Simulation summary

formula  symmetry  functional  remark  result
TlRh₃O₆ (thallium rhodium oxide)  Cmmm, No. 65  r2SCAN  -  unit cell volume (20 atoms) 231.4 Å³
YPd2As2  P-3m1  OFR2  -  unit cell volume (5 atoms) 96.20 Å³
ZrZn₂Si (zirconium zinc silicide)  P4/mmm, No. 123  PET-OMat-S (machine-learned potential)  -  unit cell volume (4 atoms) 64.55 Å³
MoZrSnSe₆ (molybdenum zirconium tin selenide)  P312, No. 149  r2SCAN+rVV10  -  unit cell volume 220.2 Å³; number of atoms in the cell 9
Sc5Sb3O12  I-43m  r2SCAN  -  unit cell volume (80 atoms) 1064 Å³
Ti₃SSe₃Te₂  P3m1, No. 156  BEEF-vdW  -  unit cell volume 226.1 Å³; number of formula units Z 1; volume per atom 25.12 Å³
Ba₃CaTi₄O₁₀ (barium calcium titanium oxide)  I4/mmm, No. 139  r2SCAN  -  unit cell volume 504.3 Å³; number of formula units Z 2; volume per atom 14.01 Å³
TaNiSi₄ (tantalum nickel silicide)  R3̄m, No. 166  MS0  -  unit cell volume (hexagonal axes) 263.4 Å³; number of formula units Z 3
TiMnO₄ (titanium manganese oxide)  P2/c, No. 13  SevenNet-0 (machine-learned potential)  not the ground state  unit cell volume (12 atoms) 120.7 Å³
Be₂Zn₅S₇ (beryllium zinc sulfide)  R3m, No. 160  r2SCAN+rVV10  -  unit cell volume (hexagonal axes, 42 atoms) 753.4 Å³; volume per atom 17.94 Å³
MnPd15Au4  P4/mmm  r2SCAN  -  unit cell volume (20 atoms) 308.4 Å³; volume per atom 15.42 Å³
TiSiN₂O  Cc, No. 9  PBE  -  unit cell volume 287.9 Å³; number of formula units Z 4; volume per atom 14.40 Å³
ScTi₃N₄ (scandium titanium nitride)  Pm3̄m, No. 221  PBEsol  -  unit cell volume (Z = 1) 77.44 Å³
ScPb2TaO6  Pmm2  MACE-MPA-0 (machine-learned potential)  -  unit cell volume 142.3 Å³; number of formula units Z 1
PdCoGeSi  Pm  PBEsol  -  unit cell volume (8 atoms) 108.7 Å³
Pd2InSb  P4/mmm  PBE  -  unit cell volume 76.03 Å³; number of formula units Z 1
Cu₂Mn₆CO  P4/mmm, No. 123  PBE  -  unit cell volume 120.9 Å³; number of atoms in the cell 10; volume per atom 12.09 Å³
Co2Pd5Ni5  C2/m  EAM (force field)  -  unit cell volume (24 atoms) 307.7 Å³
Cs₂LiLaF₆ (cesium lithium lanthanum fluoride)  Fm3̄m, No. 225  PBEsol  -  unit cell volume 713.0 Å³; number of formula units Z 4
tetragonal SrTiO3  I4/mcm  rigid-ion Morse (force field)  doubtful  unit cell volume (Z = 4) 241.4 Å³
Fr2LiBr3  Cmcm  r2SCAN+rVV10  -  unit cell volume 886.8 Å³; number of formula units Z 4
TlSe-type TlInS2  I4/mcm  r2SCAN  -  unit cell volume (16 atoms) 418.2 Å³
Au₂Pd₄Ag₄Po₄Te₇  R3̄m, No. 166  r2SCAN+rVV10  -  unit cell volume (hexagonal axes) 1530 Å³; number of atoms in the cell 63
RbRhSe2  R-3m  r2SCAN  -  unit cell volume (hexagonal axes) 289.4 Å³; number of atoms in the cell 12
AlB2-type NbB2  P6/mmm  rev-vdW-DF2  -  unit cell volume 27.91 Å³; number of atoms in the cell 3; volume per atom 9.305 Å³
Sr2TiPbO6  P4/mmm  PBEsol  -  unit cell volume (Z = 1) 133.5 Å³
double perovskite WCdBa₂O₆  -  r2SCAN+SOC  -  unit cell volume (40 atoms) 584.6 Å³
Zn₂SiO₄  I4̄2d, No. 122  HSE06  -  unit cell volume 319.8 Å³; number of formula units Z 4; volume per atom 11.42 Å³
Hf3Nb3Al2  Pmmm  r2SCAN  -  unit cell volume 150.3 Å³; number of formula units Z 1
AlFeN₂O₈  C2, No. 5  SevenNet-l3i5 (machine-learned potential)  -  unit cell volume 262.7 Å³; number of formula units Z 2
GeSi₃  R3̄, No. 148  Tersoff (force field)  -  unit cell volume (hexagonal axes) 455.0 Å³; number of formula units Z 6
CdKB₃O₆  C2/c, No. 15  r2SCAN  -  unit cell volume (88 atoms) 1141 Å³